Task: estimate the r²SCAN result for ScRu4Sn6 [I-42m].
Answer: energy above hull (E_hull) 58 meV per atom, atomization energy per atom 4.69 eV/atom, N(E_F) 0.65 per eV per atom, unenhanced Sommerfeld coefficient γ 16.9 mJ/(mol K²), D_calc 8.47 g/cm3 and heat of formation with spin-orbit effects included -0.250 eV/atom

Task: estimate the r²SCAN result for Pt7SnSi2 [I4/mmm].
Answer: energy above hull (E_hull) 5 meV per atom, atomization energy per atom 5.86 eV/atom, N(E_F) 0.33 per eV per atom, unenhanced Sommerfeld coefficient γ 7.7 mJ/(mol K²), D_calc 16.21 g/cm3 and heat of formation with spin-orbit effects included -0.582 eV/atom

Task: estimate the r²SCAN result for Ta3Nb2W [Imma].
Answer: energy above hull (E_hull) 18 meV per atom, atomization energy per atom 7.48 eV/atom, N(E_F) 1.10 per eV per atom, unenhanced Sommerfeld coefficient γ 15.60 mJ/(mol K²), D_calc 14.35 g/cm3 and heat of formation with spin-orbit effects included -0.025 eV/atom

Q: What does r²SCAN give for YCo4B4 [P4_2/nmc]?
A: The energy above hull (E_hull) is 17 meV per atom, the N(E_F) is 0.38 per eV per atom, the unenhanced Sommerfeld coefficient γ is 8.01 mJ/(mol K²) and the D_calc is 7.07 g/cm3.

Q: What does r²SCAN give for Ni2PtSb [P4/mmm]?
A: The energy above hull (E_hull) is 101 meV per atom, the atomization energy per atom is 4.53 eV/atom, the N(E_F) is 0.48 per eV per atom, the unenhanced Sommerfeld coefficient γ is 4.56 mJ/(mol K²), the D_calc is 12.89 g/cm3 and the heat of formation with spin-orbit effects included is -0.128 eV/atom.

Task: estimate the r²SCAN result for Sc4Nb2N3S3 [C2/c].
Answer: energy above hull (E_hull) 121 meV per atom, atomization energy per atom 6.18 eV/atom, N(E_F) 0.31 per eV per atom, unenhanced Sommerfeld coefficient γ 8.9 mJ/(mol K²) and D_calc 5.00 g/cm3

Task: estimate the r²SCAN result for Cr2TeSe2 [Immm].
Answer: energy above hull (E_hull) 114 meV per atom, atomization energy per atom 3.46 eV/atom, N(E_F) 0.30 per eV per atom, unenhanced Sommerfeld coefficient γ 3.55 mJ/(mol K²), D_calc 5.59 g/cm3 and heat of formation with spin-orbit effects included -0.593 eV/atom

Task: estimate the r²SCAN result for Y3Pt2Al9 [Immm].
Answer: energy above hull (E_hull) 62 meV per atom, atomization energy per atom 4.77 eV/atom, N(E_F) 0.33 per eV per atom, unenhanced Sommerfeld coefficient γ 10.9 mJ/(mol K²), D_calc 5.72 g/cm3 and heat of formation with spin-orbit effects included -0.763 eV/atom

Q: What does r2SCAN+rVV10 give for PuAuBi2 [P4/nmm]?
A: The energy above hull (E_hull) is 0.0 meV per atom, the atomization energy per atom is 3.65 eV/atom, the N(E_F) is 0.63 per eV per atom, the unenhanced Sommerfeld coefficient γ is 5.96 mJ/(mol K²), the D_calc is 13.71 g/cm3 and the heat of formation with spin-orbit effects included is -0.455 eV/atom.

Task: estimate the r²SCAN result for Au5Zn3In [P6_3/mcm].
Answer: energy above hull (E_hull) 85 meV per atom, atomization energy per atom 2.80 eV/atom, N(E_F) 0.20 per eV per atom, unenhanced Sommerfeld coefficient γ 4.32 mJ/(mol K²), D_calc 14.09 g/cm3 and heat of formation with spin-orbit effects included -0.143 eV/atom

Task: estimate the r²SCAN result for KNa3Rh2O6 [C2/m].
Answer: energy above hull (E_hull) 26 meV per atom, atomization energy per atom 4.02 eV/atom, N(E_F) 0.06 per eV per atom, unenhanced Sommerfeld coefficient γ 1.8 mJ/(mol K²) and D_calc 4.78 g/cm3

Task: estimate the r²SCAN result for LaTiSn [P4/nmm].
Answer: energy above hull (E_hull) 71 meV per atom, atomization energy per atom 4.54 eV/atom, N(E_F) 0.61 per eV per atom, unenhanced Sommerfeld coefficient γ 4.35 mJ/(mol K²), D_calc 6.20 g/cm3 and heat of formation with spin-orbit effects included -0.589 eV/atom

Q: What does r²SCAN give for Ti5Mn4Ru [P4/mmm]?
A: The energy above hull (E_hull) is 2 meV per atom, the atomization energy per atom is 4.53 eV/atom, the N(E_F) is 0.76 per eV per atom, the unenhanced Sommerfeld coefficient γ is 17.9 mJ/(mol K²) and the D_calc is 6.68 g/cm3.

Q: What does r²SCAN give for Ca2NpN3 [C2/m]?
A: The energy above hull (E_hull) is 0.0 meV per atom, the atomization energy per atom is 5.28 eV/atom, the N(E_F) is 0.11 per eV per atom, the unenhanced Sommerfeld coefficient γ is 1.62 mJ/(mol K²), the D_calc is 6.71 g/cm3 and the heat of formation with spin-orbit effects included is -1.492 eV/atom.

Task: estimate the r2SCAN+U result for Ni2FeO4 [Fd-3m].
Answer: energy above hull (E_hull) 14 meV per atom, N(E_F) 0.37 per eV per atom, unenhanced Sommerfeld coefficient γ 6.16 mJ/(mol K²) and D_calc 5.60 g/cm3

Task: estimate the r²SCAN result for MgPtTe [F-43m].
Answer: energy above hull (E_hull) 78 meV per atom, atomization energy per atom 3.95 eV/atom, N(E_F) 0.13 per eV per atom, unenhanced Sommerfeld coefficient γ 0.96 mJ/(mol K²), D_calc 8.98 g/cm3 and heat of formation with spin-orbit effects included -0.696 eV/atom

Q: What does r²SCAN give for Nb6RhAl [Pm-3]?
A: The energy above hull (E_hull) is 12 meV per atom, the atomization energy per atom is 6.24 eV/atom, the N(E_F) is 0.95 per eV per atom, the unenhanced Sommerfeld coefficient γ is 17.92 mJ/(mol K²) and the D_calc is 8.30 g/cm3.

Task: estimate the r²SCAN result for Ta6CoRu5 [C2/m].
Answer: energy above hull (E_hull) 34 meV per atom, atomization energy per atom 7.35 eV/atom, N(E_F) 0.54 per eV per atom, unenhanced Sommerfeld coefficient γ 15.2 mJ/(mol K²), D_calc 14.67 g/cm3 and heat of formation with spin-orbit effects included -0.365 eV/atom

Task: estimate the r²SCAN result for YZn2 [Imma].
Answer: energy above hull (E_hull) 0.0 meV per atom, atomization energy per atom 2.81 eV/atom, N(E_F) 0.52 per eV per atom, unenhanced Sommerfeld coefficient γ 3.69 mJ/(mol K²) and D_calc 6.17 g/cm3

Q: What does r2SCAN+rVV10 give for AuAlTe [C2/m]?
A: The energy above hull (E_hull) is 59 meV per atom, the atomization energy per atom is 3.70 eV/atom, the N(E_F) is 0.08 per eV per atom, the unenhanced Sommerfeld coefficient γ is 0.60 mJ/(mol K²), the D_calc is 8.00 g/cm3 and the heat of formation with spin-orbit effects included is -0.347 eV/atom.

Task: estimate the r²SCAN result for NdPd2O4 [I4_1/a].
Answer: energy above hull (E_hull) 0.0 meV per atom, N(E_F) 0.60 per eV per atom, unenhanced Sommerfeld coefficient γ 9.87 mJ/(mol K²) and D_calc 7.96 g/cm3

Q: What does r²SCAN give for Sc6IrSb2 [P-62m]?
A: The energy above hull (E_hull) is 5 meV per atom, the atomization energy per atom is 4.93 eV/atom, the N(E_F) is 0.57 per eV per atom, the unenhanced Sommerfeld coefficient γ is 12.06 mJ/(mol K²), the D_calc is 5.81 g/cm3 and the heat of formation with spin-orbit effects included is -0.883 eV/atom.

Task: estimate the r²SCAN result for AuZn15 [P-6m2].
Answer: energy above hull (E_hull) 8 meV per atom, atomization energy per atom 1.63 eV/atom, N(E_F) 0.16 per eV per atom, unenhanced Sommerfeld coefficient γ 6.1 mJ/(mol K²), D_calc 8.56 g/cm3 and heat of formation with spin-orbit effects included -0.040 eV/atom

Q: What does r²SCAN give for MgPd5Au2 [Pbam]?
A: The energy above hull (E_hull) is 0.0 meV per atom, the atomization energy per atom is 3.95 eV/atom, the N(E_F) is 0.64 per eV per atom, the unenhanced Sommerfeld coefficient γ is 12.08 mJ/(mol K²), the D_calc is 12.61 g/cm3 and the heat of formation with spin-orbit effects included is -0.325 eV/atom.